{"formula": "tetragonal PtAu₂Zn", "sg": "P4mm", "xc": "r²SCAN", "average interband ε₂ between 800 and 2500 nm": 28}
{"formula": "triclinic BaGa₂GeSe₆", "sg": "P1", "xc": "r²SCAN+rVV10", "dE_g/dP [meV/GPa]": -72.4, "theoretical volume deformation potential of the band gap aV [eV]": 2.43, "bulk modulus of elasticity [GPa]": 33.6}
{"formula": "tetragonal TaNbMn₂", "sg": "P4/mmm", "xc": "PBEsol + SOC", "plasma frequency [eV]": 4.5, "rms Fermi velocity [×10⁶ m/s]": 0.62, "logarithmic average phonon frequency ω_log [meV]": 25, "coupling-weighted RMS phonon energy [meV]": 28, "electron-phonon coupling constant λ times mean square phonon energy [meV²]": 110, "phonon energy at which the cumulative electron-phonon coupling λ(ω) reaches half its total [meV]": 30}
{"formula": "tetragonal Ba₈As₅Br", "sg": "I-4", "xc": "r²SCAN+rVV10", "convex hull distance ΔE_hull [meV/atom]": 0.0, "cohesive energy per atom [eV atom⁻¹]": 4.01, "volumetric mass density [g/cm3]": 5.24}
{"formula": "cubic SrCaZnGa", "sg": "F-43m", "xc": "DFT-LDA", "volume per atom [Å³/atom]": 24.6}
{"formula": "tetragonal Mo₇Tc", "sg": "P4/mmm", "xc": "r²SCAN with the coupling to phonons", "linear specific heat coefficient at the r2SCAN level [mJ/(mol K²)]": 31.74}
{"formula": "InGaZnO4", "sg": "P2/m", "case": "Zn on Ga's site next to a vacancy of O, an ordered alloy", "xc": "HSE", "total magnetisation (charge state +1) [μ_B]": 0, "total magnetisation (charge state -1) [μ_B]": 0}
{"formula": "monoclinic C₈H₇KO₂S", "sg": "P2₁/c", "xc": "r²SCAN+rVV10", "average electron effective mass [mₑ]": 19.00}
{"formula": "A15 Mo₃Al", "sg": "Pm-3n", "experiment": "a = 4.95 Å (A15)", "xc": "PBE0", "lattice parameter along the a axis [Å]": 4.921}
{"formula": "monoclinic Be₂Ge₂As₃P", "sg": "C2", "case": "(11-1) slab, terminated by As over BeGe, from the bulk band edges", "xc": "HSE", "surface electron affinity (EA) [eV]": 4.04}
{"formula": "HgZnS2", "sg": "P-4m2", "case": "La on Hg's site, in the growth that favours it most", "xc": "r²SCAN with HSE06 band edges", "E_form at the VBM (q = +1) [eV]": 0.39, "E_form at the VBM (q = 0) [eV]": 1.92}
{"formula": "monoclinic Cs₂Tb₆N₂Te₇", "sg": "C2/m", "xc": "r²SCAN+rVV10", "remark": "4f levels left out", "dE_g/dP [meV/GPa]": -80.1, "theoretical volume deformation potential of the band gap aV [eV]": 2.84, "theoretical volume deformation potential of the minimum direct band gap [eV]": 2.53, "bulk modulus of elasticity [GPa]": 35.5}